DFT results

compound; symmetry; system; theory; remark; result
zirconium indium antimonide (ZrInSb); P4/nmm, tetragonal; -; r²SCAN+rVV10; -; "interband ε2 (3 eV) 18; interband ε2 (5 eV) 9.4"
intermetallic Ru2NiAl3; P-3m1, trigonal; +4.5% biaxial strain in the (0001) plane, other dimensions held; DFT (PBEsol); without LO-TO splitting; highest zone-center phonon frequency 343 cm⁻¹
intermetallic NbMo2; I4/mmm, tetragonal; (110) slab, 11.2 Å film; SevenNet-l3i5 (machine-learned potential); -; surface energy 2.28 J/m²
intermetallic Ni2Cu3Ga; Cmcm, orthorhombic; -; r2SCAN meta-GGA; -; resistivity times mean free path along worst axis 11.2 ×10⁻¹⁶ Ω m²